Simulation summary

[r²SCAN] O5Te2Zn [Pbcn, no. 60]: magnetic moment per formula unit = 0.00 μB
[PBEsol+SOC] Al4Co5Si [P4/mmm, no. 123]: magnetic moment per formula unit = 1.17 μB
[r²SCAN] half-Heusler NiSnZr [F-43m, no. 216]: magnetic moment per formula unit = 0.00 μB
[r²SCAN] CrLiTe2 [R-3m, no. 166] (remark: other calculations of this phase find no net moment): magnetic moment per formula unit = 3.0 μB
[r²SCAN] Se2SrTl2 [P-3m1, no. 164]: magnetic moment per formula unit = 0.00 μB
[r²SCAN] GaO8RbSe2 [P321, no. 150]: magnetic moment per formula unit = 0.00 μB
[GGA-PBEsol] Al3F18Gd2La [Immm, no. 71] (remark: another spin order may be lower): magnetic moment per formula unit = 14.00 μB
[HSE] Co3Mn2Sn [P-3m1, no. 164] (remark: another spin order may be lower): magnetic moment per formula unit = 11.24 μB
[HSEsol] CsGe [I41/acd, no. 142]: magnetic moment per formula unit = 0.00 μB
[r2SCAN+rVV10] Ca3Mg2O3Ru [P4/mmm, no. 123]: magnetic moment per formula unit = 0.00 μB
[GGA-PBEsol] Fe6MnPdPt2 [P4mm, no. 99] (remark: another spin order may be lower): magnetic moment per formula unit = 16.59 μB
[r2SCAN+U] FeO16P4Sb3 [Pm, no. 6]: magnetic moment per formula unit = 0.00 μB